Simulation summary

HSE06+SOC gives the interface of SiGe (59.375% Ge) with germanium, pseudomorphic on Si$_{0.1875}$Ge$_{0.8125}$(001) an electron barrier from Si$_{0.40625}$Ge$_{0.59375}$ into Ge of 0.211 eV, a hole barrier from Si$_{0.40625}$Ge$_{0.59375}$ into Ge of -0.329 eV, a calculated band gap of Si$_{0.40625}$Ge$_{0.59375}$ of 0.827 eV and a calculated band gap of Ge of 0.710 eV.
r2SCAN+U predicts that orthorhombic Fe$_2$V$_3$O$_8$ (Cmc2$_1$) has a net magnetization of 0.00 μ_B/atom.
DFT-r2SCAN gives the (001) facet of triclinic Ca$_5$(AsO$_4$)$_3$F (P$\bar{1}$) (top layer CaF, then As, from the bulk band edges) an E$_{vac}$ − E$_{VBM}$ of 6.57 eV.
r2SCAN+SOC gives tetragonal Cr$_2$AgAu$_9$ (P4/mmm) a magnetic hardness parameter of 0.94, an upper limit of the energy product of 53 kJ/m³ and a spin contribution to the magnetization of 0.52 T.
DFT-HSE06 predicts that rhombohedral HgCoF$_2$ (R$\bar{3}$m) has a magnitude of the largest Co magnetic moment within atomic spheres of 2.66 Bohr magnetons.
DFT-PBEsol gives AgZn2AlSe2S2 (Fmm2) (remark: doubtful) a directionally averaged hole effective mass (harmonic mean) of 0.803 m_0.
r2SCAN, for one domain at 0 K gives stannite-type CuZn$_2$InS$_4$ a magnitude of d$_{33}$ along [001] of 0.0 pC/N.
DFT-r2SCAN gives rhombohedral Sr$_2$Pd$_{12}$Cu$_5$ (R$\bar{3}$m) a formation enthalpy of -0.26 eV/atom.